Calculated properties

[r2SCAN+U] LiNiPO4 (Cmcm): total magnetization per formula unit = 0.00 μ_B
[r2SCAN] V2FeS4 (C2/m): net magnetic moment = 0.00 μB per formula unit
[PBE] BeRu2Mo (Fm-3m): total magnetic moment = 0.00 μB per formula unit
[r2SCAN] CaFePH (P4/nmm): net magnetic moment = 0.00 μB per formula unit
[r2SCAN] Ge12Si12O47Se (P1): total magnetic moment per formula unit = 0.00 μB
[r2SCAN+rVV10] BiPO4 (I41/amd): net moment = 0.00 μB/formula unit
[BEEF-vdW] NiMnGe4 (P4/mmm) (remark: another spin order may be lower): magnetic moment per formula unit = 3.04 μB
[r2SCAN+U] Cu5(AsO4)3 (C2/c): total magnetization per formula unit = 0.00 μ_B
[r2SCAN+rVV10] stumpflite (PtSb): net magnetic moment = 0.00 μB/formula unit
[PBE] Mn3Se2Te (P3m1) (remark: another spin order may be lower): net magnetic moment = 9.41 μB per formula unit
[optB86b-vdW] Bi2O2(NO3)(OH) (Cm): total magnetization per formula unit = 0.00 μ_B
[r2SCAN] SnVHf (P4/nmm): net moment = 0.00 μB/formula unit